Computed values

DFT (r2SCAN) run on tetragonal HfPd6Cu in #123 finished: formation energy from the elements = -0.48 eV per atom
DFT (r2SCAN) run on LaPt3Au2 in P6/mmm finished: formation energy from the elements = -0.70 eV per atom
DFT (r2SCAN) run on orthorhombic GdPd2Ga in #62 finished: formation energy from the elements = -0.89 eV per atom
PET-OMAD-S (machine-learned potential) run on W2IrCuAl2 in F222 finished: formation energy from the elements = -0.08 eV per atom